[DFT-r2SCAN] L12 ScPt3 in Pm-3m, (100) surface, ending in ScPt over 2 Pt: work function = 4.47 eV
[DFT-r2SCAN] trigonal Ba3CaBi2O9 (barium calcium bismuth oxide) in P-3m1, (10-10) slab, top layer a half-occupied layer of O, then BaBiO, 2 O and BaCaO: work function = 4.00 eV
[DFT-r2SCAN] tetragonal Ba2ScO4 (barium scandium oxide) in I4/mmm, (101) slab, top layer a half-occupied layer of O, then Ba: work function = 3.56 eV
[DFT-PBEsol] HfIrGe in P63mc, (11-20) surface, 10.6 Å film (remark: doubtful: the cells may differ in a second way, such as a distortion that only some of them made, so their differences needn't come from the stated change): work function = 4.45 eV
[DFT-PBEsol] MoNbS3Se, selenium-site arsenic (As_Se) in a sheet, 1 out of 6 (remark: doubtful): work function = 5.67 eV
[DFT-r2SCAN] CuMnHfSe4 in Imma, (001) surface, ending in Cu over Hf2Se4: work function = 5.28 eV
[DFT-r2SCAN] tetragonal intermetallic BaPtGa in P4/nmm, (100) slab, slab thickness = 11.6 Å: work function = 2.71 eV
[DFT (LDA)] orthorhombic Th2NiN (thorium nickel nitride) in Cmcm, (110) slab, spin-paired calculation: work function = 2.97 eV
[DFT-r2SCAN] AuSn2 in Pbca, (010) surface, ending in Sn over Au: work function = 4.35 eV
[DFT-PBEsol] tetragonal Au3InSb2 (gold indium antimonide) in I4/mmm, (100) slab, slab thickness = 7.9 Å: work function = 4.67 eV
[DFT-r2SCAN] LiCu2As2 in C2/m, (001) surface: work function = 4.47 eV
[DFT-PBEsol] monoclinic Pd2AsSe in P2_1/c, (001) slab, slab thickness = 8.5 Å: work function = 5.00 eV
[DFT-r2SCAN] cubic Mn2Fe21B6 (manganese iron boride) in Fm-3m, (100) slab: work function = 4.19 eV
[DFT-r2SCAN] hexagonal Sc2MgO (scandium magnesium oxide) in P6_3/mmc, (10-13) slab: work function = 3.45 eV
[DFT-r2SCAN] half-Heusler SnNiTh, (100) slab, top layer a half-occupied layer of Ni, then ThSn: work function = 3.62 eV
[DFT-r2SCAN] VW2MnB4 in Pmm2, (001) surface, ending in B over W and V: work function = 4.59 eV
[DFT-r2SCAN] hexagonal intermetallic CaCu3Ga2 in P6/mmm, (20-21) slab: work function = 3.62 eV
[optB88-vdW] MgZrPd2 in P4/mmm, (110) surface, 6.8 Å film: work function = 4.18 eV
[DFT-PBEsol] cubic intermetallic Ta6AlSn in Pm-3, (221) slab: work function = 4.05 eV
[DFT-r2SCAN] hexagonal Mg19SiN10S2 in P6_3/mmc, (10-10) slab: work function = 3.39 eV
[DFT-PBEsol] Ca5Zn4Ge (calcium zinc germanide), (110) thin film, about 10 Å thick, orientation given in the ordered crystal's axes, with magnesium in place of the outermost calcium: work function = 3.73 eV
[DFT-r2SCAN] monoclinic Ni4GeSi3 in Pm, (10-1) slab, top layer a half-occupied layer of Si, then Si and Ni: work function = 4.86 eV
[r2SCAN+SOC] rhombohedral intermetallic BaPtZnIn in R3m, (11-20) slab, slab thickness = 9.0 Å: work function = 3.18 eV
[DFT-r2SCAN] tetragonal LaScSi (lanthanum scandium silicide) in I4/mmm, (101) slab, top layer a half-occupied layer of Sc, then La: work function = 2.67 eV